{"formula": "V2Cr2Si", "sg": "R-3m, No. 166", "xc": "r2SCAN", "unit cell volume (hexagonal axes, Z = 3) [Å³]": 188.7}
{"formula": "Pb3HfTi2O9", "sg": "P-3m1, No. 164", "xc": "r2SCAN", "unit-cell volume [Å³]": 193.0, "number of atoms in the cell": 15, "volume per atom [Å³]": 12.87}
{"formula": "Ti4AlGeN2", "sg": "P-6m2", "xc": "PBEsol", "unit cell volume (8 atoms) [Å³]": 101.3, "volume per atom [Å³]": 12.66}
{"formula": "Ga4V2O9", "sg": "P-3c1", "xc": "r²SCAN+U", "unit cell volume [Å³]": 295.8, "number of atoms in the cell": 30}
{"formula": "Th5Be4Ga2Ge2Si3", "sg": "P3m1, No. 156", "xc": "r2SCAN", "unit-cell volume (32 atoms) [Å³]": 644.5, "volume per atom [Å³]": 20.14}
{"formula": "Sr2AgAuCu2Si4", "sg": "C222, No. 21", "xc": "HSEsol", "unit cell volume [Å³]": 365.2, "number of formula units Z": 2}
{"formula": "Ta3W2Ru", "sg": "P4/mmm", "xc": "r2SCAN", "conventional cell volume [Å³]": 98.81, "number of formula units Z": 1}
{"formula": "ZrSi (zirconium monosilicide)", "sg": "F-43m, No. 216", "xc": "r2SCAN", "conventional cell volume (Z = 4) [Å³]": 226.4, "volume per atom [Å³]": 28.30}
{"formula": "C11b Ti2Pd", "xc": "rev-vdW-DF2", "cell volume V (Z = 2) [Å³]": 94.87, "volume per atom [Å³]": 15.81}
{"formula": "PrAu3In2", "sg": "P-3m1, No. 164", "xc": "PBEsol", "unit cell volume [Å³]": 128.9, "number of formula units Z": 1, "volume per atom [Å³]": 21.48}
{"formula": "L10 CoPt", "sg": "P4/mmm", "xc": "PET-OMat-S (machine-learned potential)", "cell volume V (Z = 1) [Å³]": 26.89, "volume per atom [Å³]": 13.44}
{"formula": "Sr2ScO3", "sg": "I4mm, No. 107", "xc": "r2SCAN", "cell volume V [Å³]": 213.0, "number of atoms in the cell": 12}
{"formula": "CaAl2Si2O7(OH)2·H2O", "sg": "Cmcm, No. 63", "xc": "HSEsol", "conventional cell volume (76 atoms) [Å³]": 660.4}
{"formula": "ZrCdH3", "sg": "Cmcm", "xc": "PBEsol", "unit-cell volume (20 atoms) [Å³]": 221.0}
{"formula": "NbAu3", "sg": "P4/mmm, No. 123", "xc": "vdW-DF3-opt2", "volume of the conventional unit cell (4 atoms) [Å³]": 69.49}
{"formula": "In3PAs2", "sg": "P3m1, No. 156", "xc": "PET-MAD-S 1.6 (machine-learned potential)", "unit-cell volume (Z = 1) [Å³]": 165.0, "volume per atom [Å³]": 27.49}
{"formula": "TiP-type zirconium monoarsenide", "xc": "revPBE", "cell volume V [Å³]": 166.3, "number of formula units Z": 4}
{"formula": "InGa2N3", "sg": "I-4m2, No. 119", "xc": "SCAN+rVV10", "unit cell volume (12 atoms) [Å³]": 151.3, "volume per atom [Å³]": 12.61}
{"formula": "W2RhAg", "sg": "I4/mmm", "xc": "PBEsol", "conventional cell volume (8 atoms) [Å³]": 120.8, "volume per atom [Å³]": 15.10}
{"formula": "Sc6BiSbPS3", "sg": "C2, No. 5", "xc": "r2SCAN", "volume of the conventional unit cell [Å³]": 496.3, "number of formula units Z": 2}
{"formula": "SbAsP6", "sg": "R3, No. 146", "xc": "PBEsol", "cell volume (hexagonal axes) [Å³]": 495.2, "number of atoms in the cell": 24}
{"formula": "CsCl-type uranium arsenide", "xc": "LDA", "unit cell volume (Z = 1) [Å³]": 39.72, "volume per atom [Å³]": 19.86}
{"formula": "ZnSiO3 (zinc metasilicate)", "sg": "Cmcm, No. 63", "xc": "rigid-ion Morse (force field)", "unit-cell volume [Å³]": 172.2, "number of atoms in the cell": 20, "volume per atom [Å³]": 8.607}
{"formula": "Nb3V3AlSn", "sg": "R3, No. 146", "xc": "OFR2", "unit-cell volume (hexagonal axes, Z = 3) [Å³]": 385.4}
{"formula": "CaCoS2O8", "sg": "C2/m, No. 12", "xc": "r2SCAN", "volume of the conventional unit cell (Z = 2) [Å³]": 295.6}
{"formula": "Cs3DyY2S6", "sg": "C2/m, No. 12", "xc": "r²SCAN+rVV10", "unit cell volume (24 atoms) [Å³]": 686.6}
{"formula": "Sn2GeSi", "sg": "Fmm2, No. 42", "xc": "r2SCAN", "unit cell volume [Å³]": 470.6, "number of formula units Z": 4}
{"formula": "RbInO2", "sg": "R-3m, No. 166", "xc": "r2SCAN", "unit cell volume (hexagonal axes) [Å³]": 187.1, "number of atoms in the cell": 12}
{"formula": "Mo4HfSiN2", "sg": "P-6m2, No. 187", "xc": "r2SCAN", "cell volume (Z = 1) [Å³]": 109.4}
{"formula": "ScAl3O6", "sg": "R3, No. 146", "xc": "PBEsol", "volume of the unit cell (hexagonal axes) [Å³]": 276.9, "number of atoms in the cell": 30}
{"formula": "Ag2CdGeTe4", "sg": "I-42m", "xc": "r2SCAN", "volume of the unit cell (Z = 2) [Å³]": 516.2}
{"formula": "SrSc2Hf4S12", "sg": "C2/m, No. 12", "xc": "r2SCAN", "conventional cell volume (38 atoms) [Å³]": 980.4}